DFT results

HSE predicts that AuNaSe2 in C2/m has a conventional cell volume (Z = 2) of 213.1 Å³ and a volume per atom of 26.64 Å³.
HSE gives PtMo4 in R-3m a unit cell volume (hexagonal axes) of 230.9 Å³, a number of atoms in the cell of 15 and a volume per atom of 15.39 Å³.
HSE predicts that RhLi2Sb in F-43m has a cell volume of 237.4 Å³, a number of formula units Z of 4 and a volume per atom of 14.84 Å³.
r²SCAN predicts that Pd9CrSb2 in P4/mmm has a cell volume V (Z = 1) of 189.2 Å³ and a volume per atom of 15.77 Å³.